According to r2SCAN with HSE06 band edges, substitutional C on the As site (C$_{\mathrm{As}}$) in rhombohedral ZnGaAsS (space group R3m, #160) (in the growth that favours it most) has a formation energy with Fermi level at valence band top (charge 0) of 2.18 eV and a formation energy with Fermi level at valence band top (charge -1) of 2.22 eV.
According to r2SCAN with HSE06 band edges, substitutional C on the O site (C$_{\mathrm{O}}$) in γ-Y$_2$Si$_2$O$_7$ (site 2a at 0 0 0, in the growth that favours it most) (remark: further charges may be stable) has a formation energy with Fermi level at valence band top (charge +4) of -5.42 eV, a formation energy with Fermi level at valence band top (charge +3) of -2.27 eV, a formation energy with Fermi level at valence band top (charge +1) of 2.06 eV, a formation energy with Fermi level at valence band top (charge 0) of 3.68 eV, a formation energy with Fermi level at valence band top (charge -1) of 7.43 eV and a formation energy with Fermi level at valence band top (charge -2) of 12.10 eV.